At the DFT-r2SCAN level, ScZrRuCu (space group P4mm, No. 99) shows a principal EFG component Vzz at the Cu site of 0.43 ×10²¹ V/m², an EFG asymmetry parameter η at the Cu site of 0.00, a Cu quadrupolar coupling constant CQ (absolute value) of 2.29 MHz and a max. NQR freq. (Cu) of 1.14 MHz.
According to DFT-r2SCAN, Ti8ZnC4 (space group C2/m, No. 12) has a principal EFG component Vzz at the Zn site of 1.30 ×10²¹ V/m², an EFG asymmetry parameter η at the Zn site of 0.07, a Zn quadrupolar coupling constant CQ (absolute value) of 3.84 MHz and a max. NQR freq. (Zn) of 1.15 MHz.
At the DFT-r2SCAN level, Cu3HfSe4 (space group P-43m) shows a principal EFG component Vzz at the Cu site of -0.17 ×10²¹ V/m², an EFG asymmetry parameter η at the Cu site of 0.00, a Cu quadrupolar coupling constant CQ (absolute value) of 0.923 MHz, a max. NQR freq. (Cu) of 0.462 MHz, a principal EFG component Vzz at the Hf site of 0.00 ×10²¹ V/m² and a principal EFG component Vzz at the Se site of -15.4 ×10²¹ V/m².
At the DFT-r2SCAN level, Sc5Zr (space group Cm) shows a principal EFG component Vzz at the Zr site of 4.44 ×10²¹ V/m², an EFG asymmetry parameter η at the Zr site of 0.73, a Zr quadrupolar coupling constant CQ (absolute value) of 18.9 MHz and a max. NQR freq. (Zr) of 5.24 MHz.
At the DFT-r2SCAN level, calcium sulphite (CaSO3) (space group Ama2, No. 40) shows a principal EFG component Vzz at the Ca site of 2.24 ×10²¹ V/m², an EFG asymmetry parameter η at the Ca site of 0.74, a Ca quadrupolar coupling constant CQ (absolute value) of 2.21 MHz, a max. NQR freq. (Ca) of 0.446 MHz, a principal EFG component Vzz at the S site of -20.6 ×10²¹ V/m² and an EFG asymmetry parameter η at the S site of 0.01.
At the r2SCAN+rVV10 level, C15H15NO4 (space group P-1) shows a principal EFG component Vzz at the N site of -10.5 ×10²¹ V/m², an EFG asymmetry parameter η at the N site of 0.41, a N quadrupolar coupling constant CQ (absolute value) of 5.19 MHz and a max. NQR freq. (N) of 4.43 MHz.
At the r2SCAN+rVV10 level, CaLa3Y2Te6 (space group C2/m, No. 12) shows a principal EFG component Vzz at the Ca site of 0.13 ×10²¹ V/m², an EFG asymmetry parameter η at the Ca site of 0.70, a Ca quadrupolar coupling constant CQ (absolute value) of 0.132 MHz, a max. NQR freq. (Ca) of 0.027 MHz, a principal EFG component Vzz at the Y site of -0.32 ×10²¹ V/m² and an EFG asymmetry parameter η at the Y site of 0.15.
According to DFT-r2SCAN, Y4Co4In (space group C2/m) has a principal EFG component Vzz at the In site of 13.8 ×10²¹ V/m², an EFG asymmetry parameter η at the In site of 0.35, an In quadrupolar coupling constant CQ (absolute value) of 258 MHz and a max. NQR freq. (In) of 42.6 MHz.
According to DFT-r2SCAN, Ti4TaNb2 (space group P-1, No. 2) has a principal EFG component Vzz at the Ta site of 4.23 ×10²¹ V/m², an EFG asymmetry parameter η at the Ta site of 0.72, a Ta quadrupolar coupling constant CQ (absolute value) of 325 MHz, a max. NQR freq. (Ta) of 65.7 MHz, a principal EFG component Vzz at the Nb site of -3.90 ×10²¹ V/m² and an EFG asymmetry parameter η at the Nb site of 0.52.
At the DFT-r2SCAN level, Na2TaPN4 (space group I-4, No. 82) shows a principal EFG component Vzz at the Ta site of -3.32 ×10²¹ V/m², an EFG asymmetry parameter η at the Ta site of 0.00, a Ta quadrupolar coupling constant CQ (absolute value) of 254 MHz, a max. NQR freq. (Ta) of 54.5 MHz, a principal EFG component Vzz at the P site of 0.00 ×10²¹ V/m² and a principal EFG component Vzz at the N site of 3.00 ×10²¹ V/m².
At the DFT-r2SCAN level, BaTaF7 (space group Pa-3) shows a principal EFG component Vzz at the Ta site of -13.2 ×10²¹ V/m², an EFG asymmetry parameter η at the Ta site of 0.00, a Ta quadrupolar coupling constant CQ (absolute value) of 1011 MHz and a max. NQR freq. (Ta) of 217 MHz.
At the r2SCAN+U+rVV10 level, Na3Tl3MnCl8 (space group R-3m) shows a principal EFG component Vzz at the Na site of 0.33 ×10²¹ V/m², an EFG asymmetry parameter η at the Na site of 0.13, a Na quadrupolar coupling constant CQ (absolute value) of 0.838 MHz, a max. NQR freq. (Na) of 0.420 MHz, a principal EFG component Vzz at the Tl site of -9.32 ×10²¹ V/m² and an EFG asymmetry parameter η at the Tl site of 0.35.
According to r2SCAN+rVV10, Nb2SiS10 (space group P2_12_12, No. 18) has a principal EFG component Vzz at the Si site of 1.89 ×10²¹ V/m² and an EFG asymmetry parameter η at the Si site of 0.99.
According to DFT-r2SCAN, ScNbSnC (space group P6_3mc, No. 186) has a principal EFG component Vzz at the Sc site of 1.86 ×10²¹ V/m², an EFG asymmetry parameter η at the Sc site of 0.00, a Sc quadrupolar coupling constant CQ (absolute value) of 9.89 MHz, a max. NQR freq. (Sc) of 2.12 MHz, a principal EFG component Vzz at the Nb site of 1.26 ×10²¹ V/m² and an EFG asymmetry parameter η at the Nb site of 0.00.
At the DFT-r2SCAN level, La2YGe2 (space group P4/mbm, No. 127) shows a principal EFG component Vzz at the Ge site of 3.67 ×10²¹ V/m², an EFG asymmetry parameter η at the Ge site of 0.53, a Ge quadrupolar coupling constant CQ (absolute value) of 17.4 MHz and a max. NQR freq. (Ge) of 2.83 MHz.
According to r2SCAN+rVV10, Zn3Te2Se (space group Cc, No. 9) has a principal EFG component Vzz at the Se site of 1.65 ×10²¹ V/m² and an EFG asymmetry parameter η at the Se site of 0.29.